Computed values

According to r2SCAN, ZrTiC2 (P63/mmc) has a unit-cell volume of 92.72 Å³, a number of formula units Z of 2 and a volume per atom of 11.59 Å³.
According to SevenNet-0 (machine-learned potential), Cs$_2$NaNbOF$_5$ (I4mm) has a conventional cell volume (Z = 2) of 363.6 Å³.
According to r2SCAN+D3(BJ), WMo$_2$TaSe$_8$ (P3m1) has a conventional cell volume of 250.5 Å³, a number of formula units Z of 1 and a volume per atom of 20.88 Å³.
At the TM level, Co$_2$FeAl (P4/mmm) shows a unit-cell volume of 44.82 Å³, a number of atoms in the cell of 4 and a volume per atom of 11.20 Å³.
According to PBEsol, wurtz-stannite AgCd$_2$GaSe$_4$ has a unit cell volume of 419.0 Å³ and a number of atoms in the cell of 16.
At the r2SCAN+U+rVV10 level, (NH$_4$)$_2$Fe(C$_2$O$_4$)Cl$_3$·2H$_2$O (P2$_1$/m) shows a conventional cell volume of 585.0 Å³ and a number of formula units Z of 2.
At the PET-MAD-S 1.6 (machine-learned potential) level, vacancy-ordered double perovskite cesium hafnium bromide (Fm-3m) shows a conventional cell volume (Z = 4) of 1302 Å³.
According to PBE+D3(BJ), SnPtS$_2$Se$_2$ (P2/m) has a unit cell volume of 129.3 Å³ and a number of atoms in the cell of 6.
According to PBEsol, SnCN$_2$ (P6$_3$/mmc) has a conventional cell volume of 128.6 Å³, a number of atoms in the cell of 8 and a volume per atom of 16.08 Å³.
At the r2SCAN+rVV10 level, Zn$_2$SiTe$_4$ (I-4) shows a cell volume V of 406.7 Å³ and a number of formula units Z of 2.
At the BEEF-vdW level, Mg$_4$Sc$_4$ZnCu (Cmmm) shows a unit-cell volume of 425.9 Å³ and a number of formula units Z of 2.
At the MACE-MPA-0+D3(BJ) (machine-learned potential) level, Y$_4$ScAlO$_9$ (P2$_1$/c) shows a cell volume V of 855.1 Å³ and a number of atoms in the cell of 60.
According to r2SCAN+rVV10, CaGa(HPO$_4$)(PO$_4$)·2H$_2$O (P2$_1$) has a unit cell volume (38 atoms) of 410.0 Å³ and a volume per atom of 10.79 Å³.
At the SevenNet-0+D3(BJ) (machine-learned potential) level, zinc orthostannate (I-42m) shows a unit cell volume (Z = 2) of 204.3 Å³.
According to r2SCAN, Ni$_6$Sn$_2$P (P-62m) has a cell volume (9 atoms) of 117.6 Å³ and a volume per atom of 13.07 Å³.
At the PBEsol level, La$_2$ScTiO$_6$ (Pm) shows a volume of the unit cell (Z = 1) of 152.6 Å³.
According to r2SCAN, Sr2Pd6Si (R-3m) has a unit-cell volume (hexagonal axes) of 501.1 Å³, a number of atoms in the cell of 27 and a volume per atom of 18.56 Å³.
At the HSE06 level, Ba$_2$MnSeO$_6$ (P4/mmm) (remark: not the ground state) shows a conventional cell volume of 128.5 Å³, a number of formula units Z of 1 and a volume per atom of 12.85 Å³.
At the r2SCAN level, Li$_2$Co$_{12}$Ni$_7$ (P3m1) shows a cell volume V of 228.1 Å³ and a number of formula units Z of 1.
According to r2SCAN, Na2AgF3 (Immm) has a unit cell volume of 158.1 Å³, a number of atoms in the cell of 12 and a volume per atom of 13.17 Å³.
According to r2SCAN, W$_2$Ru$_3$Al$_3$ (P-6m2) has a volume of the unit cell (Z = 1) of 115.3 Å³ and a volume per atom of 14.42 Å³.
At the PBE level, Ca$_8$ZnSnO$_{10}$ (R-3m) shows a volume of the conventional unit cell (hexagonal axes, 60 atoms) of 838.8 Å³.
At the PBEsol level, Al$_7$BSb$_8$ (Imm2) shows a volume of the unit cell (Z = 2) of 936.0 Å³.
According to r2SCAN, La$_2$Rh (R-3m) has a unit-cell volume (hexagonal axes) of 289.0 Å³ and a number of atoms in the cell of 9.
At the r2SCAN+D3(BJ) level, Mo$_4$S$_3$Te$_5$ (Pm) shows a unit cell volume of 283.9 Å³ and a number of formula units Z of 1.
According to r2SCAN, NbVZn$_4$ (F-43m) has a volume of the conventional unit cell (24 atoms) of 342.2 Å³.
At the MACE-MPA-0 (machine-learned potential) level, GdAuCu$_4$ (F-43m) shows a unit-cell volume (Z = 4) of 369.7 Å³.
According to revPBE, barium iridate (Pm-3m) has a unit cell volume (5 atoms) of 68.25 Å³.
According to r2SCAN, Cs₃KRb₂Au₃Br₃ (Cm) has a unit cell volume (Z = 2) of 1061 Å³ and a volume per atom of 44.19 Å³.
At the PBEsol level, AgPd2Sn (P4mm) shows a cell volume V (4 atoms) of 67.61 Å³.
At the PBEsol level, PbMgSb₄O₁₂ (P3̄1m, no. 162) shows a cell volume of 235.5 Å³ and a number of atoms in the cell of 18.
According to r2SCAN, Ce$_8$C$_4$O$_3$ (C2/m) has a unit cell volume (30 atoms) of 539.4 Å³.